Simulation summary

hexagonal Fe3BO3F3 (#176); r2SCAN+U; spacing between the uppermost valence band and the next one of like spin 0.00 eV
CaZr2TeO8 (Cmmm), Sb on Te's site, in the growth that favours it most; r2SCAN with HSE06 band edges (remark: further charges may be stable); defect formation enthalpy with the Fermi energy at midgap 0.69 eV
trigonal V5Mo intermetallic (#164), -1.2% equibiaxial strain in (0001); hybrid DFT (HSE06); V/N 13.3 Å3/atom
α-CrSr2O4 (#139); DFT (r2SCAN); average spin moment per Cr atom including induced moments 1.93 μ_B